Simulation summary

| Compound | Symmetry | Functional | Volume of the conventional unit cell [Å³] | Number of formula units Z | Volume per atom [Å³] |
|---|---|---|---|---|---|
| CaMgP2Se6 | P-31c | HSEsol | 511.8 | 2 | 25.59 |